Calculated properties

crystal & space group & method & result \\
\hline
CuTi$_4$C$_2$S & P$\bar{6}$m2 & r2SCAN & interband ε2 (0.5 eV) 58; interband ε2 (0.75 eV) 43; interband ε2 (1 eV) 38; interband ε2 (1.25 eV) 29; interband ε2 (1.5 eV) 18; interband ε2 (2 eV) 14 \\
Sr2Cu3InGa4 & P-4m2 & r2SCAN & nearest neighbours (Cu–Ga) 2.48 Å; nearest neighbours (In–Ga) 2.68 Å; nearest neighbours (Sr–Ga) 3.27 Å \\
KH$_3$Se$_2$O$_8$ & P2$_1$/c & r²SCAN shifted to the HSE06 gap & refractive index at long wavelengths 1.59; electronic permittivity 2.53; refractive index at 589 nm 1.61; birefringence at long wavelengths 0.062; birefringence at 589 nm 0.064; Abbe number 56 \\
HfInBi2 & R-3m & r²SCAN+rVV10 & states at the Fermi level per eV per atom of its element (Hf 5d) 0.49; states at the Fermi level per eV per atom of its element (In 5s) 0.12; states at the Fermi level per eV per atom of its element (In 5p) 0.22; states at the Fermi level per eV per atom of its element (Bi 6s) 0.016; states at the Fermi level per eV per atom of its element (Bi 6p) 0.23 \\
Pt$_6$SrNaB$_2$ & P6/mmm & r2SCAN & quadrupole coupling size (Sr) 89.2 MHz; highest NQR line (Sr) 14.9 MHz; field gradient's asymmetry (B) 0.00 \\
PuTm$_2$Rb$_2$S$_6$ & C2/m & r²SCAN+rVV10 shifted to the HSE06 gap & refractive index at long wavelengths 2.14; electronic permittivity 4.59; refractive index at 589 nm 2.28; birefringence at long wavelengths 0.207; birefringence at 589 nm 0.322; onset of direct absorption at 1 per μm 2.24 eV \\
Rh$_3$PrB$_2$ & P6/mmm & r2SCAN & highest phonon energy 77 meV \\
GaAs$_5$ & Cc & rev-vdW-DF2 & computed smallest direct gap 0.591 eV \\
RhCd$_6$O$_8$ & Fm$\bar{3}$m & r2SCAN & volume 13.4 Å³/atom \\
MnCu$_2$Rb$_2$Cl$_6$ & C2/m & r²SCAN+U+rVV10 & formation energy -1.47 eV/atom \\
PtLa$_6$O$_{12}$ & R$\bar{3}$ & r2SCAN & computed band gap 0.15 eV \\
ZnCuY & P$\bar{6}$m2 & r2SCAN & bulk modulus 80 GPa \\